Computed values

- trigonal BaSi2: DFT (PBEsol) entropy at 298.15 K 95.91 J/(mol K)